DFT results

Al3PAs2 (space group Imm2) by PET-MAD-S 1.6 (machine-learned potential) -> cell volume 265.3 Å³, number of formula units Z 2